Simulation summary

PET-OMAD-S (machine-learned potential) predicts that MgZrGa2 [P4/mmm] has an entropy at 298.15 K of 133.64 J/(mol K).
Measurements on LaCo2P2 (I4/mmm) at ambient pressure find a Sommerfeld coefficient of 19 mJ/(mol K²) (single crystal, C/T vs T^2 plot). PBEsol+DMFT gives ThCr2Si2-type LaCo2P2 [I4/mmm] (at 4 GPa) an electronic heat capacity coefficient of 25.980 mJ/(mol K²).